Calculated properties

Q: What does r²SCAN give for BGaMo (#63)?
A: The energy above hull is 43 meV/atom, the cohesive energy is 5.20 eV/atom, the states at Fermi level is 0.23 per eV per atom, the unenhanced Sommerfeld coefficient is 1.62 mJ/(mol K²) and the density is 8.42 g/cm³.

Q: What does r²SCAN give for BBe$_2$FO$_3$ (#167)?
A: The vibrational entropy (50 K) is 4.9 J/(mol K), the vibrational entropy (100 K) is 17.5 J/(mol K), the vibrational entropy (200 K) is 47.6 J/(mol K), the vibrational entropy (298 K) is 78.4 J/(mol K), the vibrational entropy (600 K) is 161.0 J/(mol K) and the vibrational entropy (1000 K) is 238.7 J/(mol K).

Q: What does r2SCAN, harmonic give for As$_6$O$_{25}$Si$_5$ (#148)?
A: The ratio of the lowest phonon gap's upper edge to its lower (1 if there is no gap) by r2SCAN is 1.1, the zero-point energy by r2SCAN is 92.1 meV per atom and the vibrational entropy at 298 K by r2SCAN is 522 J/(mol K).

Q: What does PBEsol+DMFT give for AgCu2Cl4 (P-42m) (at 1 GPa)?
A: The electronic heat capacity coefficient γ is 31.710 mJ/(mol K²).